Simulation summary

PBE+U run on VCoPb2O6 (space group C2/m) finished: unit cell volume = 244.8 Å³, number of atoms in the cell = 20
DFT-r2SCAN run on Zn6PtRh (space group Fmmm) finished: unit cell volume (32 atoms) = 446.1 Å³
DFT-PBEsol run on CuScGeS4 (space group I-4) finished: unit cell volume (14 atoms) = 307.3 Å³, volume per atom = 21.95 Å³
DFT-r2SCAN run on Nb3In (space group Pm-3n) finished: unit cell volume (Z = 2) = 149.5 Å³
PET-OMAD-S (machine-learned potential) run on PdTeSe (space group P3m1) finished: unit cell volume (Z = 1) = 63.92 Å³, volume per atom = 21.31 Å³
DFT-PBEsol run on Sr2PbSe3 (space group P-3m1) finished: unit cell volume (Z = 1) = 176.9 Å³
SCAN+rVV10 run on BiI2Br (space group P1) finished: unit cell volume = 325.4 Å³, number of atoms in the cell = 8
DFT-r2SCAN run on V2IrC (space group R3m) finished: unit cell volume (hexagonal axes) = 136.6 Å³, number of atoms in the cell = 12
GFN1-xTB (tight binding) run on B5N4P (space group I-4m2) finished: unit cell volume = 139.9 Å³, number of formula units Z = 2
PET-MAD-S 1.6 (machine-learned potential) run on CsIF6 (space group R-3) finished: unit cell volume (hexagonal axes) = 450.7 Å³, number of atoms in the cell = 24
DFT-PBE run on SnGe (space group P6_3/mmc) finished: unit cell volume = 100.6 Å³, number of atoms in the cell = 4
DFT-r2SCAN run on AlGa3Sb3As (space group Pm) finished: unit cell volume = 219.6 Å³, number of formula units Z = 1
PET-OMat-S (machine-learned potential) run on BeO (space group Fm-3m) finished: unit cell volume = 49.11 Å³, number of atoms in the cell = 8
MACE-MPA-0 (machine-learned potential) run on HfGeSiN4 (space group I2_12_12_1) (remark: doubtful: it relaxed to a cell whose proportions differ from the given one's by over 8%) finished: unit cell volume = 326.8 Å³, number of atoms in the cell = 28
SevenNet-0 (machine-learned potential) run on BaAl2HfO6 (space group I-42m) finished: unit cell volume = 219.6 Å³, number of formula units Z = 2
DFT-r2SCAN run on CaGe2O5 (space group P-1) finished: unit cell volume (16 atoms) = 182.7 Å³
DFT (LDA) run on Nb4Ti (space group R-3m) finished: unit cell volume (hexagonal axes) = 256.4 Å³, number of atoms in the cell = 15
r²SCAN+rVV10 run on HfAg3KS4 (space group P-43m) finished: unit cell volume = 239.9 Å³, number of formula units Z = 1
PBE+D3(BJ) run on NbMoSe4 (space group P-6m2) finished: unit cell volume = 122.4 Å³, number of formula units Z = 1
SevenNet-0 (machine-learned potential) run on Al2InScO6 (space group Cm) finished: unit cell volume = 219.7 Å³, number of atoms in the cell = 20
RPBE run on NbTaSc2O8 (space group P2) finished: unit cell volume = 145.9 Å³, number of formula units Z = 1
optPBE-vdW run on Mg2NiZn (space group Fm-3m) finished: unit cell volume (Z = 4) = 252.9 Å³
DFT-r2SCAN run on Cu3Au-type Zn3Ti finished: unit cell volume (Z = 1) = 58.32 Å³, volume per atom = 14.58 Å³
DFT-r2SCAN run on InPdEr (space group P-62m) finished: unit cell volume = 190.5 Å³, number of formula units Z = 3